Calculated properties

crystal & symmetry & method & result \\
\hline
SnGe & F$\bar{4}$3m, cubic & GFN1-xTB (tight binding) & conventional cell volume 226.2 Å³; number of formula units Z 4 \\
In2Ga3Sb5 & R3m & r²SCAN & unit-cell volume (hexagonal axes) 941.6 Å³; number of formula units Z 3 \\
ThPa2Pu3P6 & C2/m & r²SCAN & unit cell volume 558.2 Å³; number of formula units Z 2; volume per atom 23.26 Å³ \\
LaFeHf$_{2}$N$_{4}$ & Cmcm, orthorhombic & r²SCAN & unit cell volume 405.4 Å³; number of formula units Z 4 \\